Computed values

tetragonal CsCoC$_4$O$_4$ [No. 82]; DFT-r2SCAN; volume of the conventional unit cell (20 atoms) 368.3 Å³
tetragonal Ba$_5$AuAg$_4$ [No. 123]; r²SCAN+rVV10; cell volume V (Z = 1) 324.9 Å³
cubic In$_4$AsSb$_3$ [No. 215]; DFT-PBEsol; unit cell volume 264.3 Å³; number of formula units Z 1
NiAl2 [Immm]; DFT (LDA); conventional cell volume (Z = 2) 81.18 Å³
Pt16Sn16S15 [R3]; DFT-r2SCAN; unit cell volume (hexagonal axes, Z = 3) 2796 Å³; volume per atom 19.83 Å³
HgScAu2Si2 [P-6m2]; DFT-HSE06; cell volume V (Z = 1) 110.0 Å³; volume per atom 18.33 Å³
trigonal In$_6$SbAs$_2$P$_3$ [No. 157]; r²SCAN+rVV10; volume of the conventional unit cell 332.9 Å³; number of formula units Z 1
tetragonal Sc$_2$Ag$_3$ [No. 139]; DFT-HSE06; volume of the unit cell 194.5 Å³; number of formula units Z 2; volume per atom 19.45 Å³